Calculated properties

We ran r2SCAN on tungsten cobalt nickel germanide (WCoNi2Ge2) [P4mm, #99] (constrained to the WPdNi2Ge2 lattice) and found that its mean nearest-neighbour distance is 2.421 Å and its average Co-site bond length (13 nearest neighbors) is 2.836 Å.
When a B0.7Ge0.3O1.65/GaN stack is calculated with r²SCAN with hybrid band edges (remark: a learned potential made the glass), the hole tunneling barrier is 2.783 eV.
When BeHg4Se3S2 [Imm2] is calculated with SG4, the V/N is 24.7 A^3/atom.
We ran MACE-MPA-0 (machine-learned potential) on the Sr-Mg-Cu-Zn compound SrMgCuZn [R3m, #160] and found that its Hill shear modulus is 15.32 GPa, its E_VRH is 39.39 GPa, its elastic stiffness c11 is 64.33 GPa, its elastic stiffness c12 is 33.16 GPa, its elastic stiffness c13 is 13.64 GPa and its elastic stiffness c33 is 40.71 GPa.
We ran r²SCAN+U+rVV10 on NiCl2·6H2O [C2/m] and found that its V_zz(Ni) is 3.57 ×10²¹ V/m², its Ni-site field-gradient asymmetry parameter is 0.04, its magnitude of C_Q(Ni) is 14.0 MHz, its highest nuclear quadrupole resonance frequency of nickel is 6.99 MHz, its V_zz(Cl) is 6.37 ×10²¹ V/m² and its Cl-site field-gradient asymmetry parameter is 0.01.
When cadmium mercury copper sulfide (Cd2HgCu2S5) [R3m, #160] is calculated with GAM, the density of states within about 0.2 eV of the Fermi energy is 0.678 states/eV per atom.
When IrCdTlH6 [P312] is calculated with r²SCAN shifted to the HSE06 gap with spin–orbit coupling, the n_⊥c (λ = 589 nm) is 2.47 and the index of refraction for c-polarized light (589 nm) is 2.53.
We ran HSE06 with spin–orbit coupling on holes in Cu2ZnSiS4 [Pc] and found that its Seebeck coefficient S at T = 900 K and doping concentration 1e+18 cm⁻³ is 756 μV K⁻¹, its Seebeck coefficient S at T = 900 K and doping concentration 1e+19 cm⁻³ is 558 μV K⁻¹, its Seebeck coefficient S at T = 900 K and doping concentration 1e+20 cm⁻³ is 361 μV K⁻¹ and its Seebeck coefficient S at T = 900 K and doping concentration 1e+21 cm⁻³ is 176 μV K⁻¹.
When strontium lanthanum silver telluride (Sr2LaAgTe4) [P2/m, #10] is calculated with r²SCAN with spin–orbit coupling, the hole-band spin splitting is 0.00 meV, the linear spin-splitting coefficient for holes is 0.00 eV Å, the CB spin splitting is 0.00 meV and the k-linear conduction-band spin-splitting coefficient is 0.00 eV Å.
We ran r2SCAN on Tl-1212 TlSr2CaCu2O7 and found that its interband ε_2 at 3 eV is 3.8 and its interband ε_2 at 5 eV is 1.7.
We ran r²SCAN+rVV10 on the Mg-Ir-Al compound Mg2IrAl3 [P63/mmc, #194] and found that its formation energy is -0.48 eV per atom.
We ran r²SCAN with hybrid band edges on a Zr0.9Sc0.1O1.95/GaN stack (remark: a learned potential made the glass) and found that its hole tunneling barrier is 1.15 eV.